DFT results

Crystal	Space group	Theory	Unit cell volume [Å³]	Number of atoms in the cell
cubic tantalum zinc nitride Ta3Zn2N	P4132	r²SCAN	335.9	24